Computed values

r2SCAN+rVV10 run on La6PtSe2S3 (C2/m, #12) finished: ε_2^inter(3 eV) = 3.3, ε_2^inter(5 eV) = 6.5
r2SCAN meta-GGA run on Y4AgAl12 (Im-3m, #229) finished: ε_2^inter(3 eV) = 18, ε_2^inter(5 eV) = 7.4
r2SCAN meta-GGA run on Pd8AgSb2 (Immm, #71) finished: ε_2^inter(3 eV) = 9.6, ε_2^inter(5 eV) = 5.3
r2SCAN meta-GGA run on Ba3Zn8In3 (Immm, #71) finished: ε_2^inter(3 eV) = 9.7, ε_2^inter(5 eV) = 4.2